First-principles data

We ran DFT (r2SCAN) on CaY2S3 (Immm) and found that its mean Bader atomic volume of calcium is 12.8 Å^3, its mean Bader atomic volume of yttrium is 15.5 Å^3 and its mean Bader atomic volume of sulfur is 28.5 Å^3. We ran r2SCAN+rVV10 on AsSeS (P2_1, #4) and found that its mean Bader atomic volume of arsenic is 22.5 Å^3, its mean Bader atomic volume of selenium is 29.6 Å^3 and its mean Bader atomic volume of sulfur is 28.1 Å^3. We ran DFT (r2SCAN) on VRhIr6 (P4/mmm, #123) and found that its mean Bader atomic volume of vanadium is 8.4 Å^3, its mean Bader atomic volume of rhodium is 12.8 Å^3 and its mean Bader atomic volume of iridium is 15.1 Å^3. We ran r2SCAN+U on Li2CrTc3O8 (R3m, #160) and found that its mean Bader atomic volume of lithium is 3.0 Å^3, its mean Bader atomic volume of chromium is 7.8 Å^3, its mean Bader atomic volume of technetium is 10.4 Å^3 and its mean Bader atomic volume of oxygen is 12.3 Å^3. We ran DFT (r2SCAN) on Na6ZrO5 (I4mm, #107) and found that its mean Bader atomic volume of sodium is 8.7 Å^3, its mean Bader atomic volume of zirconium is 11.5 Å^3 and its mean Bader atomic volume of oxygen is 19.1 Å^3. When RbNaPbCl6 (P312, #149) is calculated with r2SCAN+rVV10, the mean Bader atomic volume of rubidium is 28.9 Å^3, the mean Bader atomic volume of sodium is 9.0 Å^3, the mean Bader atomic volume of lead is 16.4 Å^3 and the mean Bader atomic volume of chlorine is 35.8 Å^3. When CaGaAlSe4 (P4/nbm) is calculated with r2SCAN+rVV10, the mean Bader atomic volume of calcium is 14.9 Å^3, the mean Bader atomic volume of gallium is 12.9 Å^3, the mean Bader atomic volume of aluminum is 6.1 Å^3 and the mean Bader atomic volume of selenium is 34.5 Å^3. When Rh4Pt4Sn (I4/mmm, #139) is calculated with DFT (r2SCAN), the mean Bader atomic volume of rhodium is 14.2 Å^3, the mean Bader atomic volume of platinum is 16.3 Å^3 and the mean Bader atomic volume of tin is 13.0 Å^3. When NaAg2US4 (I-4m2) is calculated with DFT (r2SCAN), the mean Bader atomic volume of sodium is 8.1 Å^3, the mean Bader atomic volume of silver is 18.9 Å^3, the mean Bader atomic volume of uranium is 18.5 Å^3 and the mean Bader atomic volume of sulfur is 25.2 Å^3. We ran r2SCAN+U+rVV10 on TlCoCl4 (P-1, #2) and found that its mean Bader atomic volume of thallium is 29.8 Å^3, its mean Bader atomic volume of cobalt is 11.3 Å^3 and its mean Bader atomic volume of chlorine is 31.3 Å^3. We ran DFT (r2SCAN) on Li4Pt (I4/m, #87) and found that its mean Bader atomic volume of lithium is 3.8 Å^3 and its mean Bader atomic volume of platinum is 58.0 Å^3. When ZrTi4Te8 (R-3m, #166) is calculated with r2SCAN+rVV10, the mean Bader atomic volume of zirconium is 15.1 Å^3, the mean Bader atomic volume of titanium is 11.5 Å^3 and the mean Bader atomic volume of tellurium is 36.3 Å^3. We ran DFT (r2SCAN) on Nd4N2Se3 (C2/c, #15) and found that its mean Bader atomic volume of neodymium is 19.9 Å^3, its mean Bader atomic volume of nitrogen is 17.2 Å^3 and its mean Bader atomic volume of selenium is 34.5 Å^3. When Hf3GeCN (P-3m1, #164) is calculated with DFT (r2SCAN), the mean Bader atomic volume of hafnium is 12.5 Å^3, the mean Bader atomic volume of germanium is 22.5 Å^3, the mean Bader atomic volume of carbon is 13.5 Å^3 and the mean Bader atomic volume of nitrogen is 12.3 Å^3. We ran r2SCAN+rVV10 on Rb2Cu2NpTe4 (C2/m, #12) and found that its mean Bader atomic volume of rubidium is 28.9 Å^3, its mean Bader atomic volume of copper is 16.0 Å^3, its mean Bader atomic volume of neptunium is 21.9 Å^3 and its mean Bader atomic volume of tellurium is 42.0 Å^3. We ran r2SCAN+U+rVV10 on NaLi2TiBr6 (P1, #1) and found that its mean Bader atomic volume of sodium is 9.2 Å^3, its mean Bader atomic volume of lithium is 3.9 Å^3, its mean Bader atomic volume of titanium is 10.4 Å^3 and its mean Bader atomic volume of bromine is 36.9 Å^3. When Sr2Mg3ZnSn4 (P-4m2, #115) is calculated with DFT (r2SCAN), the mean Bader atomic volume of strontium is 22.2 Å^3, the mean Bader atomic volume of magnesium is 8.0 Å^3, the mean Bader atomic volume of zinc is 21.6 Å^3 and the mean Bader atomic volume of tin is 45.1 Å^3. When Cs3NbCl7 (P4/mbm, #127) is calculated with r2SCAN+rVV10, the mean Bader atomic volume of cesium is 38.8 Å^3, the mean Bader atomic volume of niobium is 11.9 Å^3 and the mean Bader atomic volume of chlorine is 33.0 Å^3. When Ca2FeN2 (C2/m, #12) is calculated with DFT (r2SCAN), the mean Bader atomic volume of calcium is 13.3 Å^3, the mean Bader atomic volume of iron is 17.8 Å^3 and the mean Bader atomic volume of nitrogen is 16.8 Å^3. We ran r2SCAN+rVV10 on KCa2Cd2Sb3 (Pnma, #62) and found that its mean Bader atomic volume of potassium is 21.1 Å^3, its mean Bader atomic volume of calcium is 15.6 Å^3, its mean Bader atomic volume of cadmium is 24.1 Å^3 and its mean Bader atomic volume of antimony is 44.2 Å^3. We ran DFT (r2SCAN) on ScHf3Zr6 (C2/m, #12) and found that its mean Bader atomic volume of scandium is 13.4 Å^3, its mean Bader atomic volume of hafnium is 26.5 Å^3 and its mean Bader atomic volume of zirconium is 22.9 Å^3. When VRhAl2 (P4/mmm, #123) is calculated with DFT (r2SCAN), the mean Bader atomic volume of vanadium is 14.6 Å^3, the mean Bader atomic volume of rhodium is 23.1 Å^3 and the mean Bader atomic volume of aluminum is 9.2 Å^3. When ordered Ga0.5Al0.5S (C2/c, #15) is calculated with r2SCAN+rVV10, the mean Bader atomic volume of gallium is 24.4 Å^3, the mean Bader atomic volume of aluminum is 5.1 Å^3 and the mean Bader atomic volume of sulfur is 31.8 Å^3. We ran r2SCAN+rVV10 on Cs3KCd2Cl8 (P-3m1, #164) and found that its mean Bader atomic volume of cesium is 41.7 Å^3, its mean Bader atomic volume of potassium is 18.9 Å^3, its mean Bader atomic volume of cadmium is 20.1 Å^3 and its mean Bader atomic volume of chlorine is 37.7 Å^3. We ran r2SCAN+rVV10 on Pt(NH3)2Cl2 (P-1, #2) and found that its mean Bader atomic volume of platinum is 19.5 Å^3, its mean Bader atomic volume of nitrogen is 13.3 Å^3, its mean Bader atomic volume of hydrogen is 3.3 Å^3 and its mean Bader atomic volume of chlorine is 29.2 Å^3. We ran DFT (r2SCAN) on PtAs (P-3m1, #164) and found that its mean Bader atomic volume of platinum is 20.1 Å^3 and its mean Bader atomic volume of arsenic is 18.7 Å^3. We ran r2SCAN+U+rVV10 on Tl4CrI6 (P4/mnc) and found that its mean Bader atomic volume of thallium is 30.6 Å^3, its mean Bader atomic volume of chromium is 14.0 Å^3 and its mean Bader atomic volume of iodine is 43.2 Å^3. We ran DFT (r2SCAN) on Ca3PdAg2 (Cmmm, #65) and found that its mean Bader atomic volume of calcium is 14.6 Å^3, its mean Bader atomic volume of palladium is 33.2 Å^3 and its mean Bader atomic volume of silver is 33.0 Å^3. We ran DFT (r2SCAN) on La3NiGa5 (P-62m, #189) and found that its mean Bader atomic volume of lanthanum is 23.0 Å^3, its mean Bader atomic volume of nickel is 17.6 Å^3 and its mean Bader atomic volume of gallium is 22.6 Å^3. We ran DFT (r2SCAN) on AcAu2In2 (I4/mmm, #139) and found that its mean Bader atomic volume of actinium is 26.4 Å^3, its mean Bader atomic volume of gold is 27.4 Å^3 and its mean Bader atomic volume of indium is 21.8 Å^3. We ran DFT (r2SCAN) on CuGaSnS4 (I-4, #82) and found that its mean Bader atomic volume of copper is 14.1 Å^3, its mean Bader atomic volume of gallium is 12.5 Å^3, its mean Bader atomic volume of tin is 18.5 Å^3 and its mean Bader atomic volume of sulfur is 27.2 Å^3. When MnInTeO6 (Pc, #7) is calculated with r2SCAN+U, the mean Bader atomic volume of manganese is 8.0 Å^3, the mean Bader atomic volume of indium is 11.3 Å^3, the mean Bader atomic volume of tellurium is 8.6 Å^3 and the mean Bader atomic volume of oxygen is 12.7 Å^3.